Simulation summary

At the DD-r2SCANH level, SrBiBS4 (C2/m, no. 12) (under biaxial strain of -2.4% in the (100) plane) shows a calculated band gap of 2.77 eV.
At the r2SCAN+U level, Ba4Fe4(PO4)(SO4)7 (P1, no. 1) shows a volume of 13.6 Å³/atom.